Task: estimate the DFT-HSE06 result for InB₃N₄ in P4̄m2.
Answer: ΔH_f -0.47 eV atom⁻¹

Task: estimate the r2SCANh result for CdIn2S4 in Fd-3m.
Answer: ΔH_f -0.84 eV atom⁻¹

Q: What does DFT-r2SCAN give for Au₆HfSc in Pmm2?
A: The ΔH_f is -0.60 eV atom⁻¹.

Q: What does DFT-r2SCAN give for TaIrO₄ in I4₁md?
A: The ΔH_f is -2.06 eV atom⁻¹.